Q: What does r2SCAN meta-GGA give for barium palladium fluoride (BaPd₂F₆) (I4/mmm)?
A: The valence-band hole effective mass within the ab plane is 1.9 m_0 and the m_h* along c is 7.1 m_0.

Task: estimate the HSE06 hybrid DFT result for cesium hafnium oxide (Cs₂HfO₃) (P2₁/c) (remark: doubtful: it includes the strain energy of another functional's geometry).
Answer: formation energy -2.50 eV per atom

Task: estimate the r2SCAN meta-GGA result for Y₃Pd₂Au intermetallic (P2₁/m).
Answer: average QTAIM atomic volume of Y 16.3 Å³, average QTAIM atomic volume of Pd 28.5 Å³ and average QTAIM atomic volume of Au 31.1 Å³

Task: estimate the r²SCAN with HSE06 band edges result for a F vacancy in barium aluminum fluoride (Ba₃AlF₉) (Pnma) (Wyck. 4c, x/a = 0.36, y/b = 0.25, z/c = 0.65).
Answer: zero-phonon line energy E_ZPL for capture of a hole by the defect with charge 0 6.67 eV, relaxation energy E_rel (hole capture, initial charge 0) 1.24 eV, average phonon energy ⟨ħω⟩ for hole trapping at a defect of charge 0 37 meV, lower bound on the HR factor for hole capture at charge 0 33.6, classical barrier for nonradiative hole capture in charge state 0 5.97 eV and luminescence peak if a centre of charge 0 captures a hole radiatively 5.44 eV

Q: What does r²SCAN+SOC give for C₁₂H₆F₆N₂O (C2/c)?
A: The VB spin splitting is 0.00 meV, the valence-band linear Rashba/Dresselhaus spin-splitting coefficient is 0.00 eV Å, the magnitude of the conduction-band spin splitting is 0.00 meV and the conduction-band spin-splitting coefficient α is 0.00 eV Å.

Q: What does r2SCAN meta-GGA give for thallium fluoride (TlF₃) (Pnma) (at 300 kelvin)?
A: The median phonon MFP for thermal transport is 7.6 nm, the κ-weighted median phonon speed is 1.9 km s⁻¹ and the median phonon lifetime (heat-carrying modes) is 3.9 ps.

Q: What does r2SCAN meta-GGA give for barium scandium hafnium oxide (Ba₄Sc₂Hf₂O₁₁) (C2)?
A: The formation energy is -3.53 eV per atom.

Task: estimate the HSE06 hybrid DFT result for wurtzite GaN (P63mc) (+2% biaxial strain in the (11-20) plane).
Answer: calculated lowest direct bandgap 2.832 eV
Measurements on unstrained GaN (2H, P63mc) find a band gap of 3.39 eV (direct).

Q: What does r2SCAN meta-GGA give for LaPd₅In₂ intermetallic (Immm)?
A: The bare conduction-electron plasma energy E_p is 4.11 eV, the unscreened plasma energy (minimum over polarisation directions) is 3.00 eV, the first (lowest) plasmon energy is 9.11 eV, the solar absorptance of an opaque sample is 44 %, the T_lum (film thickness 10 nm) is 25 % and the spectral width of the hyperbolic regime is 0.00 eV.

Task: estimate the r²SCAN with HSE06 band edges result for PdSi on Si(110), with segregated H (remark: this method failed its lab check).
Answer: Schottky barrier Φ_n 0.60 eV and Schottky barrier Φ_p 0.52 eV

Q: What does TASK give for GaSb5 (C2/c) (at 6 GPa)?
A: The calculated E_g is 0.00 eV.

Q: What does r2SCAN meta-GGA give for magnesium iridium phosphide (Mg₃Ir₂P₂) (Cmcm)?
A: The electron occupation of the 5d subshell per iridium atom is 8.3, the occupied Ir 5d band center relative to the Fermi level is -3.11 eV, the electron occupation of the 3p subshell per phosphorus atom is 4.1 and the occupied P 3p band center relative to the Fermi level is -4.65 eV.

Q: What does r²SCAN+rVV10 give for C₃H₉ClOPdS (P2₁/c)?
A: The magnitude of the S quadrupole coupling constant is 16.7 MHz, the highest S NQR frequency is 8.69 MHz, the principal EFG component V_zz at the Cl site is -9.70 ×10²¹ V/m², the η_Q(Cl) is 0.72, the magnitude of the Cl quadrupole coupling constant is 19.2 MHz and the highest Cl NQR frequency is 10.4 MHz.

Task: estimate the r²SCAN+SOC result for electrons in the conduction band of zirconium palladium germanide (ZrPdGe) (Pnma) (remark: The undoped crystal's own electrons and holes change the coefficient by 10 μV/K or more up to 10²⁰ per cm³ at 300 K, up to 10²¹ at 600 K and up to 10²¹ at 900 K, and the second set's often at heavier doping and lower temperature too. Those values hang on the overlap, and on giving electrons and holes the same relaxation time. HSE06 gives these bands no gap).
Answer: Seebeck coefficient α for a doping density of 1e+18/cm³ at room temperature -24 uV/K, Seebeck coefficient α for a doping density of 1e+19/cm³ at room temperature -26 uV/K, Seebeck coefficient α for a doping density of 1e+20/cm³ at room temperature -33 uV/K and Seebeck coefficient α for a doping density of 1e+21/cm³ at room temperature -41 uV/K

Task: estimate the r2SCAN meta-GGA result for Na₂MgBrClI₂ (Immm).
Answer: min. optical phonon freq. at Γ (imag. as negative) -53.75 cm^-1, mean clamped-ion dielectric constant 3.113 and direction-averaged n(0) 1.764

Task: estimate the r2SCAN meta-GGA result for Y4CTe2S (P2/m).
Answer: ħω_p 2.65 eV, √⟨v_F²⟩ 4.33 ×10⁵ m/s, electrical resistivity times electron MFP 32.7 ×10⁻¹⁶ Ω m², minimum plasma frequency 1.71 eV, highest plasma frequency ω_p in any direction 3.13 eV and resistivity–mean free path product along the best axis 24.1 ×10⁻¹⁶ Ω m²